DFT results

formula; functional; remark; result
amorphous Si73Al27 oxynitride with 43% N; r2SCAN+rVV10; a learned potential made the glass; "mean Born effective charge (BEC) on aluminum atoms 2.79 e; mean Born effective charge (BEC) on nitrogen atoms -2.22 e; mean Born effective charge (BEC) on oxygen atoms -1.88 e; mean Born effective charge (BEC) on silicon atoms 3.23 e"
ITZO glass (In:Sn:Zn = 59:31:10); r2SCAN+rVV10; a learned potential made the glass; "mean Born effective charge (BEC) on indium atoms 3.29 e; mean Born effective charge (BEC) on oxygen atoms -2.12 e; mean Born effective charge (BEC) on tin atoms 4.01 e; mean Born effective charge (BEC) on zinc atoms 2.17 e"
Si-Al-Ba-O glass (cation ratio Si:Al:Ba = 59:24:17); r2SCAN+rVV10; a learned potential made the glass; "mean Born effective charge (BEC) on aluminum atoms 2.68 e; mean Born effective charge (BEC) on barium atoms 2.61 e; mean Born effective charge (BEC) on oxygen atoms -1.71 e; mean Born effective charge (BEC) on silicon atoms 3.11 e"
ITO glass (Sn:In = 71:29); r2SCAN+rVV10; a learned potential made the glass; "mean Born effective charge (BEC) on indium atoms 3.39 e; mean Born effective charge (BEC) on oxygen atoms -2.10 e; mean Born effective charge (BEC) on tin atoms 4.12 e"